Calculations on copper-site magnesium (Mg_Cu) in In2Cu2Se3S (C2, No. 5) with HSE (remark: further charges may be stable) yield a transition level above valence band (+1/0) of 0.88 eV and a transition level below conduction band (+1/0) of 0.00 eV. With r²SCAN, we obtain for Al2Pt9W (P4/mmm, No. 123) a field gradient Vzz (W) of 5.26 ×10²¹ V/m², a field gradient's asymmetry (W) of 0.00, a field gradient Vzz (Al) of 0.16 ×10²¹ V/m², a field gradient's asymmetry (Al) of 0.00, a quadrupole coupling size (Al) of 0.561 MHz and a highest NQR line (Al) of 0.168 MHz. With r²SCAN, we obtain for Zn3Au4Cr (R-3m, No. 166) a nearest neighbours (Au–Zn) of 2.66 Å and a nearest neighbours (Cr–Au) of 2.77 Å. With SevenNet-0 (machine-learned potential), we obtain for UCaSi4 (Cm, No. 8) (remark: not the ground state) a volume of 19.2 Å³ per atom. Calculations on the (1 1 0) surface plane of Al2TeO6 (Pbcn, No. 60) with r²SCAN yield a surface energy of 1.74 J/m². Calculations on SnNi2Co2Y (Cmmm, No. 65) with HSE yield a theoretical band gap of 0.00 eV. With HLE17, we obtain for GePbMg2O4 (Pmm2, No. 25) a hole mass (harmonic mean over directions) of 1.273 m_e. Calculations on Pt4Ti3 (I4/mmm, No. 139) with GGA-PBEsol yield a lowest optical phonon at the zone centre (negative if imaginary) of 64.84 cm⁻¹. With r²SCAN, we obtain for Mg2VRh3 (P4/mmm) a colour CIELAB (L*) of 80, a colour CIELAB (a*) of 2, a colour CIELAB (b*) of 2 and a colour CIELAB (C*) of 3. Calculations on Zn3W2Sc4C3 (C2/c, No. 15) with r²SCAN yield an electrons per atom (filled shells, Sc 3d) of 1.9, a band centre from the Fermi level (filled shells, Sc 3d) of -2.11 eV, an electrons per atom (filled shells, W 5d) of 5.0, a band centre from the Fermi level (filled shells, W 5d) of -3.01 eV, an electrons per atom (filled shells, Zn 3d) of 9.9 and a band centre from the Fermi level (filled shells, Zn 3d) of -7.04 eV. Calculations on the (001) surface of LaGa2Al2 (I4/mmm) (ending in half a plane of La over Ga) with r²SCAN yield a tensile surface stress averaged over directions of 0.5 N/m. With r2SCAN+rVV10, we obtain for Cs2TaAt6 (I4/mmm) an energy above hull of 0.0 meV/atom, a density of 6.95 g/cm³ and a formation energy with spin-orbit coupling of -0.767 eV/atom. Calculations on AlPtGd (Pnma, No. 62) with r²SCAN yield a volume of 20.0 Å³ per atom. Calculations on CoSbAsO6 (P-31c, No. 163) with r2SCAN+U yield an elastic constant (C11) of 345 GPa, an elastic constant (C12) of 164 GPa, an elastic constant (C13) of 75.4 GPa, an elastic constant (C33) of 185 GPa, an elastic constant (C44) of 56.7 GPa and an elastic constant (C15) of -7.4 GPa. With r2SCAN+rVV10, we obtain for Na3Ag5Br8 (R-3m) a distance to the next valence band of 0.00 eV. With r2SCAN+U, we obtain for PbCr2SeO8 (Cmmm) a theoretical band gap of 0.90 eV. Calculations on Ta2HfN4 (Cmcm, No. 63) with r²SCAN yield a theoretical band gap with spin-orbit coupling of 0.00 eV. Calculations on Si(110) [Fd-3m] covered by InN(10-10) [P6_3mc] with r2SCAN+rVV10 with HSE06 band edges (remark: this method missed its lab check) yield a valence offset (film less substrate) of -1.10 eV and a conduction offset (film less substrate) of -1.53 eV. Calculations on SrCaF4 (I41/amd) (at 600 K) with r²SCAN yield a lattice thermal conductivity (a) of 2.4 W/(m K), a lattice thermal conductivity (b) of 2.4 W/(m K) and a lattice thermal conductivity (c) of 2.6 W/(m K). Calculations on Se vacancy in Sr4Se3S (R-3m) (site 6c at 0 0 0.25, in the growth that favours it most) with r2SCAN+rVV10 with HSE06 band edges (remark: further charges may be stable) yield a formation energy with Fermi level at valence band top (charge +2) of -3.48 eV, a formation energy with Fermi level at valence band top (charge +1) of -2.12 eV and a formation energy with Fermi level at valence band top (charge 0) of 0.46 eV. Calculations on InNi2Zr2Sb (Pm, No. 6) with r²SCAN yield a mean Bader charge (Zr) of 1.54 e, a mean Bader charge (Ni) of -1.08 e, a mean Bader charge (In) of -0.33 e and a mean Bader charge (Sb) of -0.59 e. Calculations on AuV8 (I4/mmm, No. 139) with PET-OMat-S (machine-learned potential) (remark: without LO-TO splitting) yield a top optical phonon of 319 cm⁻¹. Calculations on the (0 0 1) surface plane of PtSbAs (P2_13, No. 198) (12.4 Å film) with N12-SX yield a surface electron affinity of 4.54 eV. Calculations on Lu2HfO5 (C2/c) (on the lattice of Lu2TiO5) with SevenNet-l3i5 (machine-learned potential) yield a lowest optical phonon at the zone centre (negative if imaginary) of 72.32 cm⁻¹.